DFT results

According to r2SCAN+D3(BJ), trigonal ordered GaSe$_{0.75}$S$_{0.25}$ (P3m1, No. 156) has a computed energy gap of 1.53 eV. At the HSE06+D3 level, triclinic Sb$_{2}$SnTe$_{5}$ (P1, No. 1) shows a density of 5.219 g/cc, an avg. NN distance r$_{NN}$ of 2.776 Å, a lattice constant a of 7.012 Å, a b of 7.302 Å, a lattice parameter c of 7.488 Å and an average distance from Te to its 2 nearest neighbors of 2.795 Å. According to r²SCAN, Sc6IrAl5 (Cmmm) has a real part of the dielectric constant at a wavelength of 633 nm of -0.93 and an imaginary part of the relative permittivity at 633 nm of 26. At the r²SCAN level, tetragonal CsNaLiTaS$_{4}$ (I$\bar{4}$, No. 82) (under 4 GPa) shows a lowest Γ-point phonon frequency excluding acoustic modes (imaginary reported as negative) of 48.71 1/cm, an average electronic part of the relative permittivity of 4.200, a long-wavelength index of refraction (isotropic average) of 2.050 and a Δn (n$_{e}$ − n$_{o}$) of 0.038. At the r2SCAN+rVV10 level, triclinic C$_{11}$H$_{11}$NO$_{3}$S (P$\bar{1}$, No. 2) shows a ΔH$_{f}$ of -0.29 eV atom⁻¹. According to r²SCAN, monoclinic Y-Pd-Sn compound YPd$_{4}$Sn (C2/m, No. 12) has an yttrium electric field gradient (V$_{zz}$) of 2.14 ×10²¹ V/m², an EFG asymmetry (Y) of 0.84, a tin electric field gradient (V$_{zz}$) of -8.91 ×10²¹ V/m² and an EFG asymmetry (Sn) of 0.31. At the TASK level, monoclinic magnesium mercury sulfide (MgHg$_{2}$S$_{3}$) (Cm, No. 8) (ordered Imm2 structure) shows a median optical transition energy E$_{med}$ of 5.880 eV. At the r²SCAN level, K3Al(PO4)2 (C2/m) shows an average Bader charge of K of 0.86 e, an average Bader charge of Al of 2.63 e, an average Bader charge of P of 3.87 e and an average Bader charge of O of -1.62 e. According to HSE06, F$_\text{Te}$ in monoclinic digallium tritelluride (Ga$_{2}$Te$_{3}$) (Cc, No. 9) (Wyckoff position 4a (0.13, 0.42, 0.36)) has an E(+/−) - E$_{VBM}$ of 0.65 eV and an E$_{CBM}$ - E(+/−) of 0.70 eV. At the r²SCAN level, a nearest-neighbor La$_\text{Zr}$–Al$_\text{Hf}$ pair in ordered Hf$_{0.5}$Zr$_{0.5}$O$_{2}$ (Pc, No. 7) (atomically ordered alloy) (remark: Al_Hf–La_Zr(0) can rearrange into a lower defect; the host may rearrange around Al_Hf–La_Zr(0); Al_Hf–La_Zr can rearrange into a lower defect) shows an E(0/2−) - E$_{VBM}$ of 0.73 eV. At the r2SCAN+U level, LaMn3Ga4O12 (Im-3) (at 600 K) shows a median speed of heat-carrying phonons of 3.8 km s⁻¹. At the r2SCAN with spin–orbit coupling level, p-type carriers in triclinic ordered In$_{0.25}$Ga$_{1.75}$O$_{3}$ (P$\bar{1}$, No. 2) shows a 900 K Seebeck coefficient when doped to 1e+18 carriers per cubic centimeter of 834 μV K⁻¹, a 900 K Seebeck coefficient when doped to 1e+19 carriers per cubic centimeter of 635 μV K⁻¹, a 900 K Seebeck coefficient when doped to 1e+20 carriers per cubic centimeter of 437 μV K⁻¹ and a 900 K Seebeck coefficient when doped to 1e+21 carriers per cubic centimeter of 237 μV K⁻¹. According to r2SCAN+rVV10, Fr3Br2Cl (P-3m1) has a V/N of 48.0 Å³/atom. According to r2SCAN+rVV10, C7H6FNO4 (C2/c) has an average self-force constant of C of 842 N/m, an average self-force constant of H of 213 N/m, an average self-force constant of O of 498 N/m, an average self-force constant of N of 852 N/m and an average self-force constant of F of 84 N/m. At the ensemble Monte Carlo (on r2SCAN's valleys corrected by HSE06) level, cubic ordered GaAs$_{0.25}$P$_{0.75}$ (P$\bar{4}$3m, No. 215) shows a peak drift velocity v$_{p}$ of electrons of 0.966 10⁷ cm/s, an average electron velocity over the first 50 nm at 100 kV/cm of 1.11 10⁷ cm/s and an electron drift velocity v$_{d}$ at E = 100 kV/cm of 0.92 10⁷ cm/s. According to r2SCAN+rVV10, Rb2TlPaTe4 (P2/m) has a d$_{NN}$(Pa–Te) of 2.93 Å, a d$_{NN}$(Tl–Te) of 3.35 Å and a d$_{NN}$(Rb–Te) of 3.52 Å. According to r²SCAN, tetragonal ordered SrAg$_{2}$In$_{1.5}$Ga$_{0.5}$ (P$\bar{4}$m2, No. 115) has a plasma energy of 5.51 eV, a √⟨v_F²⟩ of 7.44 ×10⁵ m/s, a bulk resistivity × electron mean free path of 12.6 ×10⁻¹⁶ Ω m², a minimum plasma frequency of 4.21 eV, an ω$_{p}$,max of 6.05 eV and a resistivity–mean free path product along the best axis of 10.3 ×10⁻¹⁶ Ω m². According to r²SCAN, hexagonal Ta-Ni-Zn compound TaNi$_{6}$Zn (P$\bar{6}$m2, No. 187) has a worst-axis ρ$_{0λ}$ of 35.0 ×10⁻¹⁶ Ω m². According to r2SCAN+rVV10, Ag(111) on MoSi2(001) (molybdenum disilicide structure) has a reversible work per unit area to separate the interface into two free surfaces of 2.22 J m-2, a min(W$_{sep}$, 2γ_metal) of 2.22 J m-2, an angle of contact of 37 degrees and an equilibrium interface separation d$_{eq}$ of 2.15 Å. At the HSE06 level, F on O's site in wollastonite (CaSiO3) (P-1) (site 2i at 0.24 0.63 0.52) shows an E(+/−) - E$_{VBM}$ of 4.97 eV and an E$_{CBM}$ - E(+/−) of 1.69 eV. At the r2SCAN+rVV10 shifted to the HSE06 gap level, Y2MgTe4 (C2/m) shows a computed absorption edge offset above E$_{g}$ of 0.96 eV, a direct-transition absorption onset at α = 10 × 10⁴ cm⁻¹ of 2.59 eV, a coefficient of direct absorption for 589 nm light of 0.49 per μm and an ideal solar cell efficiency for a 0.5 μm thick absorber with direct absorption only of 12.3 %. At the r²SCAN level, tetragonal Fe-Pd compound FePd$_{8}$ (I4/mmm, No. 139) shows an interband imaginary permittivity ε″ at 3 eV of 10 and an interband imaginary permittivity ε″ at 5 eV of 4.9. According to HSE06, trigonal sodium lithium niobium chloride (NaLiNbCl$_{6}$) (P$\bar{3}$1c, No. 163) has a computed energy gap of 1.49 eV. At the r2SCAN with HSE06 band edges level, Sn$_\text{i}$ in orthorhombic strontium tin sulfide (SrSnS$_{3}$) (Pnma, No. 62) (remark: further charges may be stable) shows an E(+/0) - E$_{VBM}$ of 1.40 eV and an E$_{CBM}$ - E(+/0) of 0.21 eV. According to MACE-MPA-0 (machine-learned potential), tetragonal Y-Fe-Ni compound Y$_{3}$FeNi$_{2}$ (P4/mmm, No. 123) has a lowest Γ-point phonon frequency excluding acoustic modes (imaginary reported as negative) of 57.44 1/cm. At the r²SCAN level, cubic Hf-Mn-Fe compound HfMnFe$_{4}$ (F$\bar{4}$3m, No. 216) shows a ΔH$_{f}$ of -0.13 eV atom⁻¹. According to r²SCAN, monoclinic barium silver copper fluoride (BaAg$_{2}$CuF$_{6}$) (P2$_{1}$/c, No. 14) has an electron DOS effective mass of 9.1 mₑ, a N$_{c}$ at 300 K of 6.9e+20 cm⁻³, a spacing of the two lowest conduction bands in the spin channel of the CBM of 0.00 eV, an energy separation to the opposite-spin conduction band minimum of 0.76 eV, a m$_{h}$ of 6.8 mₑ and a m$_{h}$* (DOS) of 4.9 mₑ. According to r2SCAN with HSE06's shift, a-Zn$_{0.46}$Ga$_{0.34}$Hf$_{0.2}$O$_{1.37}$ (remark: a learned potential made the glass) has a refractive index (633 nm) of 1.957. At the a learned potential level, a-Al$_{0.55}$Y$_{0.4}$Si$_{0.05}$O$_{1.53}$ shows a density of 3.931 g/cc, an atomic number density ρ$_{0}$ of 78.449 atoms/nm³ and a mean cation coordination number of 5.230. At the r2SCAN with spin–orbit coupling level, holes in BiIn2Te4 (P4/nnc) (remark: The undoped crystal's own electrons and holes change the coefficient by 10 μV/K or more up to 10¹⁸ per cm³ at 900 K, and the second set's often at heavier doping and lower temperature too. Those values hang on the gap, and on giving electrons and holes the same relaxation time. r2SCAN usually makes a gap too narrow. HSE06 gives these bands a gap of 1.17 eV) shows a 300 K Seebeck coefficient when doped to 1e+18 carriers per cubic centimeter of 509 μV K⁻¹, a 300 K Seebeck coefficient when doped to 1e+19 carriers per cubic centimeter of 313 μV K⁻¹, a 300 K Seebeck coefficient when doped to 1e+20 carriers per cubic centimeter of 132 μV K⁻¹ and a 300 K Seebeck coefficient when doped to 1e+21 carriers per cubic centimeter of 25 μV K⁻¹. According to r²SCAN, a substitutionally disordered alloy of (Lu$_{x}$Sc$_{1-x}$)$_{2}$Si$_{2}$O$_{7}$ (x = 0.9) (C2/m, No. 12) has a ΔH$_{f}$ of -3.48 eV atom⁻¹. At the r2SCAN with HSE06 band edges level, Ag$_\text{Si}$ in β-silicon nitride shows an E(2−/3−) - E$_{VBM}$ of 3.43 eV and an E$_{CBM}$ - E(2−/3−) of 2.34 eV.